Within r2SCAN+rVV10, Ba3AgO (barium silver oxide) [C2/m] is found to have an elastic modulus c44 of 7.4 GPa, an elastic modulus c55 of 9.0 GPa, an elastic modulus c66 of 1.1 GPa, an elastic modulus c15 of 2.4 GPa, an elastic modulus c25 of 1.4 GPa and an elastic modulus c35 of 1.4 GPa. Within r2SCAN+rVV10, CaHgAl2Br8 (calcium mercury aluminum bromide) [R-3] is found to have a Vzz at the Ca nucleus of -0.12 ×10²¹ V/m², an EFG asymmetry (Ca) of 0.00, a magnitude of CQ(Ca) of 0.118 MHz, a highest pure quadrupole resonance frequency of calcium of 0.025 MHz, a Vzz at the Al nucleus of -1.95 ×10²¹ V/m² and an EFG asymmetry (Al) of 0.00. A (001)-oriented surface of YCuS2 (yttrium copper sulfide) [P212121] (top layer S, then YCu) was studied in r2SCAN meta-GGA, where its specific surface energy equals 0.6 J/m^2. HgVAsO6 [P312] was studied in HSE06 hybrid DFT, where its calculated lowest direct bandgap equals 2.68 eV, its calculated Eg^SOC equals 2.11 eV and its calculated smallest same-k valence-to-conduction gap with SOC equals 2.63 eV. Within r2SCAN meta-GGA, LaRu2PN [Cmcm] is found to have a cell volume per atom of 15 Å^3/atom. ZnNiAl4O8 (zinc nickel aluminum oxide) [R3m] (temperature: 600 K) was studied in r2SCAN+U, where its median mean free path of heat carriers equals 2.5 nm, its v_median of heat-carrying phonons equals 4.0 km s⁻¹ and its median τ of heat-carrying phonons equals 0.67 ps. Within r2SCAN+rVV10, the (33-1) surface of MgZn2Te3 [Cc] (ending in MgZn2Te3 over MgZn2Te3) is found to have a mean surface excess energy per unit area of 0.44 J/m^2 and an isotropic part of the mean tensile surface stress of 0.2 N/m. BiTa2O6 (bismuth tantalum oxide) [P4/mmm] was studied in DFT (PBEsol), where its mass density equals 8.91 g/cm3 and its Fermi-level density of states equals 0.59 per eV per atom.